Simulation summary

formula, theory, theoretical energy gap of SnSe [eV], theoretical energy gap of InSe [eV]
monolayer InSe stacked on monolayer SnSe, HSE06 with r²SCAN's spin-orbit shift, 1.51, 2.39